First-principles data

Crystal  Space group  Theory  Remark  Result
Bi2InN3  I4/mmm  PET-OMAD-S (machine-learned potential)  -  unit cell volume (12 atoms) 187.3 Å³
Ni₂AgSn  P6₃/mmc  LDA  -  unit cell volume (8 atoms) 115.2 Å³
InAl3As4  R3m  LDA  -  unit cell volume (hexagonal axes) 565.5 Å³; number of formula units Z 3; volume per atom 23.56 Å³
Cs₄Pt₂S₂TeSe  Cm  r²SCAN  -  volume of the conventional unit cell (20 atoms) 649.6 Å³
ordered Si₀.₅Sn₀.₅  F4̄3m  PBEsol  -  unit cell volume 215.5 Å³; number of atoms in the cell 8
Ba₄ZrSn₂RuO₁₂  R3̄m  MACE-MPA-0+D3(BJ) (machine-learned potential)  -  cell volume (hexagonal axes) 906.9 Å³; number of atoms in the cell 60; volume per atom 15.11 Å³
NaAlZr₂O₆  Pmm2  r²SCAN  -  unit cell volume (10 atoms) 132.9 Å³
Zr₄N  Cmce  r²SCAN+rVV10  -  unit-cell volume 387.8 Å³; number of atoms in the cell 20
ZnInAlO₄  Imma  PBEsol  -  cell volume (28 atoms) 309.4 Å³; volume per atom 11.05 Å³
RbTlO2  R-3m  r²SCAN  -  unit cell volume (hexagonal axes) 203.3 Å³; number of atoms in the cell 12
ZrCd₃  Pm3̄m  MS0  -  conventional cell volume 83.55 Å³; number of atoms in the cell 4; volume per atom 20.89 Å³
CsAg  Pm-3m  r²SCAN  -  cell volume 87.24 Å³; number of formula units Z 1
InGaAsSb  Pmm2  PBE  -  cell volume 119.4 Å³; number of formula units Z 1
ZB GaAs  -  RPBE  -  unit cell volume (8 atoms) 201.2 Å³
LiLa₂ZnIn₂  P6̄m2  PET-OMat-S (machine-learned potential)  -  cell volume (6 atoms) 159.8 Å³
omega-phase Ti  -  GFN1-xTB (tight binding)  -  conventional cell volume 54.79 Å³; number of atoms in the cell 3
BaSr₂WO₆  R3  r²SCAN  -  unit cell volume (hexagonal axes, Z = 3) 462.3 Å³; volume per atom 15.41 Å³
AuInS₂  R3̄m  r²SCAN  -  unit cell volume (hexagonal axes, 12 atoms) 286.0 Å³
1T-SnSe₂  P3̄m1  PET-OMat-S+D3(BJ) (machine-learned potential)  -  conventional cell volume 77.16 Å³; number of atoms in the cell 3
CuSnO₂  Imma  PET-OMat-S (machine-learned potential)  not the ground state  unit cell volume 317.2 Å³; number of formula units Z 4
hexagonal-diamond Ge  -  r²SCAN  -  unit cell volume 91.49 Å³; number of atoms in the cell 4
LiEuCl₃  Cmcm  r²SCAN+rVV10  -  unit cell volume (20 atoms) 431.2 Å³
Ni2RhSe2  P-1  r²SCAN  -  cell volume V (10 atoms) 149.5 Å³
TiMnAs₂  P3̄m1  r²SCAN  -  unit-cell volume 69.76 Å³; number of atoms in the cell 4; volume per atom 17.44 Å³